Within PBE-1/2 on As 4p, Zn4TlAs3 (P4/mmm) (shells: As 4p) is found to have an excess of the least direct gap over the band gap in PBE-1/2 on As 4p of 0.27 eV.